tetragonal BaCo2B2 in #139, B vacancy migration, path: the easiest that leads in all three directions; r²SCAN on a learned potential's paths; 3D migration barrier 5.74 eV